First-principles data

HSE06 + spin-orbit coupling predicts that electrons in ZrNI in R-3m has a maximum PF/τ at 300 K of 12 ×10¹⁰ W/(m K² s), a maximum PF/τ at 600 K of 23 ×10¹⁰ W/(m K² s) and a maximum PF/τ at 900 K of 35 ×10¹⁰ W/(m K² s). DFT (r2SCAN) gives Mo2C in R-3m a ρ(300 K) of 14.0 micro-ohm cm. Experimentally, Mo2C (hexagonal, P63/mmc) has a resistivity of 57 μΩ cm. DFT (r2SCAN) gives AgZnF5 in P-1 a zz component of the Zn electric-field-gradient tensor in its principal axis system of -5.19 ×10²¹ V/m², a (Vxx − Vyy)/Vzz at the Zn site of 0.29, a magnitude of the Zn quadrupole coupling constant of 15.3 MHz and a position of the highest-frequency peak in the zinc NQR spectrum of 4.52 MHz. HSE06 + spin-orbit coupling predicts that Cu2ZnGeTe2S2 in C2 has an undoped electrical conductivity over relaxation time along the best-conducting direction at 600 K of 0.00061 ×10¹⁸ per Ω m s, an undoped electrical conductivity over relaxation time along the best-conducting direction at 900 K of 0.026 ×10¹⁸ per Ω m s, an undoped electrical conductivity normalised by relaxation time τ (second principal axis, 600 K) of 0.00061 ×10¹⁸ per Ω m s, an undoped electrical conductivity normalised by relaxation time τ (second principal axis, 900 K) of 0.026 ×10¹⁸ per Ω m s, an undoped σ/τ along the least conducting axis at 600 K of 0.00051 ×10¹⁸ per Ω m s and an undoped σ/τ along the least conducting axis at 900 K of 0.021 ×10¹⁸ per Ω m s. r2SCAN+rVV10 predicts that Cs4HBrCl2 in P2/m has an energy separation ΔE to the next valence band of 2.03 eV. r2SCAN with HSE06 band edges gives a rhodium vacancy in RhSbAs in P2_1/c (remark: further charges may be stable) a zero-phonon line for hole capture in charge state -1 of 0.43 eV, a lattice relaxation energy for hole capture by the -1 charge state of 0.03 eV, a luminescence band maximum for radiative capture of a hole by the defect with charge -1 of 0.40 eV and a spectral width of the emission at T = 300 K (h⁺ capture, initial q = -1) of 0.09 eV. DFT (r2SCAN) predicts that Sr2Pt3GaAl4 in P-4m2 has an ε″ (interband, 3 eV) of 5.0 and an ε″ (interband, 5 eV) of 6.1. r2SCAN with HSE06 band edges predicts that F on S's site in CuCdGaS3 in Cm (site 2a at 0.51 0 0.23, in the growth that favours it most) has a defect formation energy at the valence band maximum (q = +1) of 0.37 eV, a defect formation energy at the valence band maximum (q = 0) of 1.77 eV and a defect formation energy at the valence band maximum (q = -1) of 3.16 eV. r2SCAN+rVV10 with HSE06 band edges predicts that 1L SnO on a Ni(111) electrode (remark: this method failed a lab check: a barrier's change between two contacts, against spectra) has an electron Schottky barrier of 1.676 eV and a hole Schottky barrier of 2.313 eV. DFT (r2SCAN) predicts that Ba2Sr5Ca in Pbam has an E_hull of 6 meV per atom, an E_coh of 1.90 eV/atom and a ρ of 2.73 g/cm3. DFT (r2SCAN) gives Ca2Au5Ga3 in P-4m2 a Fermi-level DOS projected onto Ca 3d orbitals (per eV per Ca atom) of 0.35, a Fermi-level DOS projected onto Au 5d orbitals (per eV per Au atom) of 0.076, a Fermi-level DOS projected onto Ga 4s orbitals (per eV per Ga atom) of 0.059 and a Fermi-level DOS projected onto Ga 4p orbitals (per eV per Ga atom) of 0.29. Boltzmann equation in r2SCAN predicts that Tm6MnGe2S14 in P3 has a relative coherence contribution to the lattice thermal conductivity at 300 K (BTE, r2SCAN) of 11.76 % and a r2SCAN average phonon linewidth-to-frequency ratio at 300 K of 2.2 %. r2SCAN+U+rVV10 predicts that Li2MnSnBr6 in R3 has a magnetization M of 0.00 μ_B/atom. r2SCANh gives LuSc7In24S48 in R3 a computed band-gap energy of 2.47 eV. DFT (r2SCAN) gives PdAu6Zn2 in C2/m a Fermi-level DOS projected onto Pd 4d orbitals (per eV per Pd atom) of 0.33, a Fermi-level DOS projected onto Au 5d orbitals (per eV per Au atom) of 0.086 and a Fermi-level DOS projected onto Zn 3d orbitals (per eV per Zn atom) of 0.005. DFT (r2SCAN) gives YWGe3 in P6_3/mmc a magnitude of the Ge quadrupole coupling constant of 25.1 MHz and a position of the highest-frequency peak in the germanium NQR spectrum of 4.18 MHz. DFT (r2SCAN) gives Sr2In3Ga5 in P-4m2 a hyperbolic spectral bandwidth Δ(ħω) of 0.00 eV and a mean interband ε″ (800–2500 nm) of 32. r2SCAN + spin-orbit coupling gives Mn2Fe3Ge in I4_1/amd an orbital contribution to the Ge magnetic moment with spins oriented along the c axis of 0.003 μB. r2SCAN+rVV10 predicts that BaCuCrTe3 in P21/m (at 300 K) has an ω at 50% κph accumulation of 33 cm⁻¹ and an ω at 90% κph accumulation of 86 cm⁻¹. SevenNet-0 (machine-learned potential) gives Tl2Cu2ZrSe4 in C2/m (remark: without LO-TO splitting) a highest-frequency Γ mode without LO–TO splitting of 169 cm⁻¹. DFT (r2SCAN) gives W3MnIr4 in I4/mmm a dNN(Mn–Ir) of 2.71 Å and a dNN(W–Ir) of 2.71 Å. PET-MAD-S 1.6 (machine-learned potential) predicts that Cu3Si in Pm-3m (remark: without LO-TO splitting) has a highest-frequency Γ mode without LO–TO splitting of 287 cm⁻¹. DFT (r2SCAN) predicts that Ni3S2 in Cmcm has a dNN(Ni–S) of 2.28 Å. r2SCAN+rVV10 predicts that K2NpI6 in R-3 has an average QTAIM atomic volume of K of 24.4 Å^3, an average QTAIM atomic volume of Np of 21.1 Å^3 and an average QTAIM atomic volume of I of 53.5 Å^3.